First-principles data

Compound; Space group; Theory; Result
Y2SbTe; No. 123; DFT (PBEsol); "unit cell volume 113.3 Å³; number of formula units Z 1"
GeSi2O6; No. 5; DFT (PBE); unit cell volume (18 atoms) 245.8 Å³
C16 FeZr2; -; PET-OMat-S (machine-learned potential); "unit cell volume 224.8 Å³; number of formula units Z 4"
Mg2Al; Cmcm; DFT (PBEsol); "unit cell volume 241.2 Å³; number of atoms in the cell 12; volume per atom 20.10 Å³"
sainfeldite (Ca5(HAsO4)2(AsO4)2·4H2O); -; r2SCAN meta-GGA; "unit cell volume 1844 Å³; number of formula units Z 4; volume per atom 11.82 Å³"
BaMg2Au2Sn2 intermetallic; No. 166; r2SCAN meta-GGA; "volume of the unit cell (hexagonal axes) 527.1 Å³; number of atoms in the cell 21"
MgGa3As3Te; R3m; r²SCAN+rVV10; "unit cell volume (hexagonal axes) 599.5 Å³; number of atoms in the cell 24; volume per atom 24.98 Å³"
CH7N3O3; No. 14; r²SCAN+D3(BJ); "unit cell volume 454.4 Å³; number of atoms in the cell 56; volume per atom 8.115 Å³"
phenacite-type Li2WO4; -; PBE+D3; "volume of the conventional unit cell (hexagonal axes) 1707 Å³; number of atoms in the cell 126; volume per atom 13.55 Å³"
AlB2-type TaB2; -; LAK; "volume of the unit cell 27.81 Å³; number of formula units Z 1"
MgAs2 (magnesium arsenide); No. 11; MACE-MPA-0 (machine-learned potential); "unit cell volume 125.4 Å³; number of formula units Z 2; volume per atom 20.90 Å³"
NiCo2As2Cl2; Cm; DFT (PBEsol); "unit cell volume 438.4 Å³; number of formula units Z 4; volume per atom 15.66 Å³"